Ca3Fe2TiO8 in P2_1 was studied in PBE+U, where its cell volume V equals 345.8 Å³, its number of formula units Z equals 2 and its volume per atom equals 12.35 Å³.